crystal & symmetry & case & theory & remark & result \\
\hline
CaZn₂Al₂ & P4/nmm, tetragonal & - & r²SCAN & - & principal component of the electric field gradient at the calcium site 1.14 ×10²¹ V/m²; calcium electric field gradient (EFG) asymmetry parameter 0.00; magnitude of the Ca quadrupole coupling constant 1.12 MHz; highest nuclear quadrupole resonance frequency of calcium 0.241 MHz \\
Ir₂Co₃PtAl₂ & Pmmm, orthorhombic & - & HSE06 & - & mean atomic volume 13.4 Å^3/atom \\
Hf₂ZrBi & P4/mmm, tetragonal & - & r²SCAN & - & imaginary part of the dielectric constant due to interband transitions at 0.5 eV 28; imaginary part of the dielectric constant due to interband transitions at 0.75 eV 21; imaginary part of the dielectric constant due to interband transitions at 1 eV 30; imaginary part of the dielectric constant due to interband transitions at 1.25 eV 19; imaginary part of the dielectric constant due to interband transitions at 1.5 eV 18; imaginary part of the dielectric constant due to interband transitions at 2 eV 19 \\
Sr₂MnSi₂O₇ melilite & - & (100) slab, O-terminated, with Sr beneath & r2SCAN+U & - & surface energy 1.26 J/m² \\
Mn2Ga2AlIn & Amm2 & - & PBEsol & - & Poisson's ratio (Hill) 0.233; v_L (polycrystal) 5.410 km s⁻¹; polycrystalline shear wave velocity 3.193 km s⁻¹; elastic Debye temperature θ_D 413.3 K \\
non-crystalline Si-doped HfO₂ (22 cation % Si) & - & - & r2SCAN+rVV10 & a learned potential made the glass & phonon heat capacity C_v(100 K) in the harmonic approximation 0.126 J/g·K; phonon heat capacity C_v(150 K) in the harmonic approximation 0.187 J/g·K; phonon heat capacity C_v(200 K) in the harmonic approximation 0.236 J/g·K; phonon heat capacity C_v(250 K) in the harmonic approximation 0.274 J/g·K; phonon heat capacity C_v(300 K) in the harmonic approximation 0.304 J/g·K; phonon heat capacity C_v(400 K) in the harmonic approximation 0.343 J/g·K \\
I-42d CuGaS2(101) on P-4m2 AlInP2(100) [zincblende (110)] & - & - & r2SCAN+rVV10 with HSE06 band edges & - & valence band offset of CuGaS₂ with respect to AlInP₂ 0.01 eV; conduction band offset of CuGaS₂ with respect to AlInP₂ 0.01 eV \\
AuGaBr5 & C2/c & - & r2SCAN+rVV10 & - & principal component of the electric field gradient at the gallium site 7.66 ×10²¹ V/m²; gallium electric field gradient (EFG) asymmetry parameter 0.94; magnitude of the Ga quadrupole coupling constant 31.7 MHz; highest nuclear quadrupole resonance frequency of gallium 18.0 MHz \\
Ti6SiN4 & Cmcm & - & r²SCAN & - & average Bader charge of Ti 1.53 e; average Bader charge of Si -1.79 e; average Bader charge of N -1.84 e \\
YCoAl5 & P4/mmm & +2% uniaxial strain along [100] & PBEsol & without LO-TO splitting & highest phonon wavenumber at q = 0 (without LO–TO splitting) 389 cm^-1 \\
SrBON & P21/c & - & r²SCAN & - & ε_s 10.2 \\
LaAuSb₂ & I4/mmm, tetragonal & - & r2SCAN+rVV10 & - & interband ε_2 averaged over 800–2500 nm 16 \\
CuMnPdO₄ & Imma, orthorhombic & - & r2SCAN with spin–orbit coupling & - & Mn orbital magnetic moment (spin quantization axis along b) -0.002 μ_B \\
C₇H₉Cl₂GaN & C2/m, monoclinic & - & r2SCAN+rVV10 & - & effective mass of electrons along the crystallographic b axis 4.7 m₀; effective electron mass at 18° to the a* axis 22 m₀; electron mass 18° off the c-axis 45 m₀ \\
V2In & I4/mmm & -3% biaxial strain in the (001) plane & r²SCAN & - & mean atomic volume 15.4 Å^3/atom \\
Zr₆RhSn₂ & P-62m, hexagonal & - & r²SCAN & - & ħω_p (intraband, unscreened) 3.75 eV; minimum Drude plasma frequency over polarization directions 2.31 eV; lowest volume plasmon energy E_p 16.58 eV; −ε_1/ε_2 at 633 nm 0.04; solar absorptance at zero transmittance 44 %; visible light transmittance of a 10 nm film 27 % \\
WMo₂B₂ & Cmmm, orthorhombic & (041) slab & r²SCAN & - & workfunction 4.81 eV \\
YRh₂In & P4/mmm, tetragonal & - & r²SCAN & - & ratio of absorption cross-section to particle volume for a small sphere suspended in water at wavelengths of 400 to 700 nm 18 μm²/μm³; ratio of absorption cross-section to particle volume for a small sphere suspended in water at wavelengths of 700 to 1350 nm 4.0 μm²/μm³ \\
Ti₃AlP₄ & P6₃/mmc, hexagonal & - & r2SCAN+rVV10 & - & mean atomic volume 15.6 Å^3/atom \\
Ag3Cr3TiS8 & Cm & - & r²SCAN & - & net spin moment 0.00 μ_B/atom \\
NaCaMnH₆ & F-43m, cubic & - & r2SCAN shifted to the HSE06 gap & - & static refractive index n(0) 1.85; ion-clamped dielectric constant 3.44; n(589 nm) 1.90; direct optical absorption onset E_onset at 1 μm⁻¹ 3.80 eV; calculated energy difference ΔE (absorption onset minus band gap) 1.13 eV; direct optical absorption onset E_onset at 10 μm⁻¹ 5.47 eV \\
Fr2NbBr4Cl2 & I4/mmm & - & r2SCAN+rVV10 & - & E_hull 0.0 meV per atom; volumetric mass density 5.02 g/cc; formation energy E_f calculated with spin–orbit coupling (SOC) -1.719 eV/atom \\
BaAu₂SnSe₃S & P1, triclinic & - & r2SCAN and r2SCAN+rVV10 & - & maximum Pockels coefficient r_max 6.39 pm/V; largest product of the cubed refractive index and the Pockels coefficient 123 pm/V; largest n³r divided by the dielectric constant along the field 8.27 pm/V \\
Sr4BiMoH4 & Cmmm & - & HISS & doubtful: the cell and its end members may not have kept one structure & alloy formation enthalpy from the I4/mmm parent compounds Sr₂BiH₂ and Sr₂MoH₂ -50.37 meV per atom \\